Simulation summary

1. CrCuS4Zr [P2/m, No. 10]: r²SCAN shifted to the HSE06 gap refractive index at 589 nm (at 33° from a) 3.45, refractive index at 589 nm (at 31° from c) 3.87, refractive index at 589 nm (along b) 4.46
2. non-crystalline indium-oxygen (40 at.% In and 60 at.% O), platinum atom occupying an indium site, mean over sites: HSE06 (remark: this method missed its lab check; a learned potential made the glass; only 2 of 6 sites gave a value) vertical level above valence band (charge -2 to -1) 2.15 eV, vertical level below conduction band (charge -2 to -1) 0.00 eV, vertical level above valence band (charge -3 to -2) 1.63 eV, vertical level below conduction band (charge -3 to -2) 0.52 eV
3. AlGa4Sb5 [R3m, No. 160], silicon atom occupying a gallium lattice site, site 3a at 0 0 0.6, in the growth that favours it most: r²SCAN+rVV10 with HSE06 band edges formation energy with Fermi level in mid gap 0.78 eV
4. Cu2SiSe3 [Cm]: r2SCAN lattice constant a 6.765 Å, lattice constant b 11.55 Å, lattice constant c 3.888 Å, density 5.237 g/cm³, mean distance to the nearest neighbour 2.327 Å; vs lab value: Cu2SiSe3 (β, monoclinic, Cc): density 5.237 g/cm³ (X-ray density)